Nd2ReC2 (Pnma)
functional: r²SCAN
E_form: -0.40 eV per atom